Computed values

| compound | symmetry | system | method | remark | result |
|---|---|---|---|---|---|
| tetragonal Al2WO6 | P4_2/mnm, No. 136 | p-type transport | r²SCAN + SOC | - | peak relaxation-time-normalized power factor at room temperature 5.5 ×10¹⁰ W/(m K² s); peak relaxation-time-normalized power factor at 600 K 15 ×10¹⁰ W/(m K² s); peak relaxation-time-normalized power factor at 900 K 25 ×10¹⁰ W/(m K² s) |
| hexagonal LaPdP | P6_3/mmc, No. 194 | n-type conduction | HSE06 + SOC | - | peak relaxation-time-normalized power factor at 600 K 5.2 ×10¹⁰ W/(m K² s); peak relaxation-time-normalized power factor at 900 K 9.6 ×10¹⁰ W/(m K² s) |
| hexagonal MoN2 | P6_3/mmc, No. 194 | p-type transport | r²SCAN + SOC | The undoped crystal's own electrons and holes change the coefficient by 10 μV/K or more up to 10¹⁸ per cm³ at 900 K, and the second set's often at heavier doping and lower temperature too. Those values hang on the gap, and on giving electrons and holes the same relaxation time. r2SCAN usually makes a gap too narrow. HSE06 gives these bands a gap of 1.50 eV | peak relaxation-time-normalized power factor at room temperature 9.7 ×10¹⁰ W/(m K² s); peak relaxation-time-normalized power factor at 600 K 30 ×10¹⁰ W/(m K² s); peak relaxation-time-normalized power factor at 900 K 54 ×10¹⁰ W/(m K² s) |
| orthorhombic Ag2SnTeS2 | Cmc2_1, No. 36 | n-type conduction | HSE06 + SOC | - | maximum S²σ/τ at 600 K for abs(S) ≥ 100 μV/K 3.9 ×10¹⁰ W/(m K² s); maximum S²σ/τ at 900 K for abs(S) ≥ 100 μV/K 7.1 ×10¹⁰ W/(m K² s) |
| norsethite BaMg(CO3)2 | R-3c, No. 167 | n-type conduction | r²SCAN + SOC | - | peak relaxation-time-normalized power factor at room temperature 6.7 ×10¹⁰ W/(m K² s); peak relaxation-time-normalized power factor at 600 K 19 ×10¹⁰ W/(m K² s); peak relaxation-time-normalized power factor at 900 K 32 ×10¹⁰ W/(m K² s) |
| tetragonal Ag2MgSnTe4 | I-4, No. 82 | n-type conduction | r²SCAN + SOC | The undoped crystal's own electrons and holes change the coefficient by 10 μV/K or more up to 10¹⁸ per cm³ at 600 K and up to 10¹⁹ at 900 K, and the second set's often at heavier doping and lower temperature too. Those values hang on the gap, and on giving electrons and holes the same relaxation time. r2SCAN usually makes a gap too narrow. HSE06 gives these bands a gap of 0.89 eV | peak relaxation-time-normalized power factor at room temperature 5.0 ×10¹⁰ W/(m K² s); peak relaxation-time-normalized power factor at 600 K 14 ×10¹⁰ W/(m K² s); peak relaxation-time-normalized power factor at 900 K 22 ×10¹⁰ W/(m K² s) |
| Mg6Bi2PN | Fm-3m | holes | r²SCAN + SOC | The undoped crystal's own electrons and holes change the coefficient by 10 μV/K or more up to 10¹⁸ per cm³ at 600 K and up to 10¹⁹ at 900 K, and the second set's often at heavier doping and lower temperature too. Those values hang on the gap, and on giving electrons and holes the same relaxation time. r2SCAN usually makes a gap too narrow. HSE06 gives these bands a gap of 0.61 eV | peak relaxation-time-normalized power factor at room temperature 6.8 ×10¹⁰ W/(m K² s); peak relaxation-time-normalized power factor at 600 K 23 ×10¹⁰ W/(m K² s); peak relaxation-time-normalized power factor at 900 K 39 ×10¹⁰ W/(m K² s) |
| 3R-CuAlO2 | - | n-type conduction | r²SCAN + SOC | - | peak relaxation-time-normalized power factor at room temperature 4.6 ×10¹⁰ W/(m K² s); peak relaxation-time-normalized power factor at 600 K 16 ×10¹⁰ W/(m K² s); peak relaxation-time-normalized power factor at 900 K 39 ×10¹⁰ W/(m K² s) |
| orthorhombic PbBrCl | Pnma, No. 62 | n-type conduction | HSE06 + SOC | - | peak relaxation-time-normalized power factor at room temperature 14 ×10¹⁰ W/(m K² s); peak relaxation-time-normalized power factor at 600 K 27 ×10¹⁰ W/(m K² s); peak relaxation-time-normalized power factor at 900 K 37 ×10¹⁰ W/(m K² s) |
| monoclinic ordered CuGaTe0.5S1.5 | C2, No. 5 | p-type transport | r²SCAN + SOC | The undoped crystal's own electrons and holes change the coefficient by 10 μV/K or more up to 10¹⁸ per cm³ at 900 K, and the second set's often at heavier doping and lower temperature too. Those values hang on the gap, and on giving electrons and holes the same relaxation time. r2SCAN usually makes a gap too narrow. HSE06 gives these bands a gap of 1.74 eV | peak relaxation-time-normalized power factor at room temperature 15 ×10¹⁰ W/(m K² s); peak relaxation-time-normalized power factor at 600 K 42 ×10¹⁰ W/(m K² s); peak relaxation-time-normalized power factor at 900 K 60 ×10¹⁰ W/(m K² s) |
| tetragonal LaYS2F2 | P4mm, No. 99 | p-type transport | HSE06 + SOC | - | peak relaxation-time-normalized power factor at room temperature 10 ×10¹⁰ W/(m K² s); peak relaxation-time-normalized power factor at 600 K 33 ×10¹⁰ W/(m K² s); peak relaxation-time-normalized power factor at 900 K 57 ×10¹⁰ W/(m K² s) |
| Ba3SrMo4O16 | P1 | electrons | r²SCAN + SOC | - | peak relaxation-time-normalized power factor at room temperature 5.7 ×10¹⁰ W/(m K² s) |
| tetragonal YBiV2O8 | I-4m2, No. 119 | n-type conduction | HSE06 + SOC | - | peak relaxation-time-normalized power factor at room temperature 12 ×10¹⁰ W/(m K² s); peak relaxation-time-normalized power factor at 600 K 22 ×10¹⁰ W/(m K² s); peak relaxation-time-normalized power factor at 900 K 26 ×10¹⁰ W/(m K² s) |
| trigonal ordered Ba0.5Sr0.5ZnOTe | P3m1, No. 156 | n-type conduction | r²SCAN + SOC | - | peak relaxation-time-normalized power factor at room temperature 16 ×10¹⁰ W/(m K² s); peak relaxation-time-normalized power factor at 600 K 47 ×10¹⁰ W/(m K² s); peak relaxation-time-normalized power factor at 900 K 80 ×10¹⁰ W/(m K² s) |
| orthorhombic CaAg2GeSe4 | I222, No. 23 | p-type transport | r²SCAN + SOC | The undoped crystal's own electrons and holes change the coefficient by 10 μV/K or more up to 10¹⁸ per cm³ at 300 K, up to 10¹⁹ at 600 K and up to 10¹⁹ at 900 K, and the second set's often at heavier doping and lower temperature too. Those values hang on the gap, and on giving electrons and holes the same relaxation time. r2SCAN usually makes a gap too narrow. HSE06 gives these bands a gap of 0.63 eV | peak relaxation-time-normalized power factor at room temperature 3.2 ×10¹⁰ W/(m K² s); peak relaxation-time-normalized power factor at 600 K 8.9 ×10¹⁰ W/(m K² s); peak relaxation-time-normalized power factor at 900 K 16 ×10¹⁰ W/(m K² s) |
| orthorhombic K(NH3)2NH2 | C222_1, No. 20 | n-type conduction | r²SCAN + SOC | - | peak relaxation-time-normalized power factor at room temperature 2.9 ×10¹⁰ W/(m K² s); peak relaxation-time-normalized power factor at 600 K 7.9 ×10¹⁰ W/(m K² s); peak relaxation-time-normalized power factor at 900 K 14 ×10¹⁰ W/(m K² s) |
| orthorhombic TlHCO2 | Pnna, No. 52 | n-type conduction | r²SCAN + SOC | - | maximum S²σ/τ at room temperature for abs(S) ≥ 100 μV/K 6.2 ×10¹⁰ W/(m K² s) |
| tetragonal Ca5As3F | I4/mcm, No. 140 | n-type conduction | r²SCAN + SOC | - | maximum S²σ/τ at room temperature for abs(S) ≥ 100 μV/K 11 ×10¹⁰ W/(m K² s) |
| cubic Sr4P2Te | Fd-3m, No. 227 | p-type transport | r²SCAN + SOC | - | peak relaxation-time-normalized power factor at room temperature 11 ×10¹⁰ W/(m K² s); peak relaxation-time-normalized power factor at 600 K 12 ×10¹⁰ W/(m K² s); peak relaxation-time-normalized power factor at 900 K 14 ×10¹⁰ W/(m K² s) |
| rhombohedral Sr2O(CN2) | R-3m, No. 166 | n-type conduction | HSE06 + SOC | - | peak relaxation-time-normalized power factor at room temperature 17 ×10¹⁰ W/(m K² s); peak relaxation-time-normalized power factor at 600 K 46 ×10¹⁰ W/(m K² s); peak relaxation-time-normalized power factor at 900 K 78 ×10¹⁰ W/(m K² s) |
| tetragonal KCdSb | P4/nmm, No. 129 | p-type transport | HSE06 + SOC | - | peak relaxation-time-normalized power factor at room temperature 6.1 ×10¹⁰ W/(m K² s); peak relaxation-time-normalized power factor at 600 K 16 ×10¹⁰ W/(m K² s); peak relaxation-time-normalized power factor at 900 K 31 ×10¹⁰ W/(m K² s) |
| orthorhombic Sr2BN2Cl | Pnma, No. 62 | n-type conduction | HSE06 + SOC | - | peak relaxation-time-normalized power factor at room temperature 2.7 ×10¹⁰ W/(m K² s); peak relaxation-time-normalized power factor at 600 K 7.5 ×10¹⁰ W/(m K² s); peak relaxation-time-normalized power factor at 900 K 14 ×10¹⁰ W/(m K² s) |
| ScSbS3 | P21/m | electrons | r²SCAN + SOC | The undoped crystal's own electrons and holes change the coefficient by 10 μV/K or more up to 10¹⁸ per cm³ at 900 K, and the second set's often at heavier doping and lower temperature too. Those values hang on the gap, and on giving electrons and holes the same relaxation time. r2SCAN usually makes a gap too narrow. HSE06 gives these bands a gap of 1.31 eV | peak relaxation-time-normalized power factor at room temperature 6.3 ×10¹⁰ W/(m K² s); peak relaxation-time-normalized power factor at 600 K 14 ×10¹⁰ W/(m K² s); peak relaxation-time-normalized power factor at 900 K 19 ×10¹⁰ W/(m K² s) |
| orthorhombic Ag2SiS3 | Cmc2_1, No. 36 | p-type transport | r²SCAN + SOC | - | peak relaxation-time-normalized power factor at room temperature 7.4 ×10¹⁰ W/(m K² s); peak relaxation-time-normalized power factor at 600 K 18 ×10¹⁰ W/(m K² s); peak relaxation-time-normalized power factor at 900 K 29 ×10¹⁰ W/(m K² s) |
| monoclinic Ba5SrO6 | C2/m, No. 12 | n-type conduction | HSE06 + SOC | - | peak relaxation-time-normalized power factor at room temperature 11 ×10¹⁰ W/(m K² s); peak relaxation-time-normalized power factor at 600 K 29 ×10¹⁰ W/(m K² s); peak relaxation-time-normalized power factor at 900 K 49 ×10¹⁰ W/(m K² s) |
| monoclinic In2TeSe2 | C2/m, No. 12 | n-type conduction | HSE06 + SOC | - | maximum S²σ/τ at room temperature for abs(S) ≥ 100 μV/K 7.3 ×10¹⁰ W/(m K² s) |
| cubic Sr3LaP3 | P2_13, No. 198 | n-type conduction | HSE06 + SOC | - | peak relaxation-time-normalized power factor at room temperature 12 ×10¹⁰ W/(m K² s); peak relaxation-time-normalized power factor at 600 K 27 ×10¹⁰ W/(m K² s); peak relaxation-time-normalized power factor at 900 K 33 ×10¹⁰ W/(m K² s) |
| trigonal Sr3TeSe2 | P-3m1, No. 164 | p-type transport | r²SCAN + SOC | - | peak relaxation-time-normalized power factor at room temperature 3.2 ×10¹⁰ W/(m K² s); peak relaxation-time-normalized power factor at 600 K 7.8 ×10¹⁰ W/(m K² s); peak relaxation-time-normalized power factor at 900 K 14 ×10¹⁰ W/(m K² s) |
| IrSbSe | Pca21 | holes | r²SCAN + SOC | The undoped crystal's own electrons and holes change the coefficient by 10 μV/K or more up to 10¹⁸ per cm³ at 900 K, and the second set's often at heavier doping and lower temperature too. Those values hang on the gap, and on giving electrons and holes the same relaxation time. r2SCAN usually makes a gap too narrow. HSE06 gives these bands a gap of 1.55 eV | peak relaxation-time-normalized power factor at room temperature 27 ×10¹⁰ W/(m K² s); peak relaxation-time-normalized power factor at 600 K 45 ×10¹⁰ W/(m K² s); peak relaxation-time-normalized power factor at 900 K 54 ×10¹⁰ W/(m K² s) |
| NaLi5Sn4 | R3m | electrons | r²SCAN + SOC | The undoped crystal's own electrons and holes change the coefficient by 10 μV/K or more up to 10²¹ per cm³ at 300 K, up to 10²¹ at 600 K and up to 10²¹ at 900 K, and the second set's often at heavier doping and lower temperature too. Those values hang on the overlap, and on giving electrons and holes the same relaxation time. r2SCAN can close a real gap. HSE06 gives these bands no gap | peak relaxation-time-normalized power factor at room temperature 1.9 ×10¹⁰ W/(m K² s); peak relaxation-time-normalized power factor at 600 K 6.2 ×10¹⁰ W/(m K² s); peak relaxation-time-normalized power factor at 900 K 10 ×10¹⁰ W/(m K² s) |
| tetragonal Pb3SnTe4 | P4/mmm, No. 123 | p-type transport | HSE06 + SOC | - | maximum S²σ/τ at room temperature for abs(S) ≥ 100 μV/K 3.0 ×10¹⁰ W/(m K² s) |
| monoclinic ZrMoO5 | C2/c, No. 15 | p-type transport | r²SCAN + SOC | - | peak relaxation-time-normalized power factor at room temperature 48 ×10¹⁰ W/(m K² s); peak relaxation-time-normalized power factor at 600 K 70 ×10¹⁰ W/(m K² s); peak relaxation-time-normalized power factor at 900 K 81 ×10¹⁰ W/(m K² s) |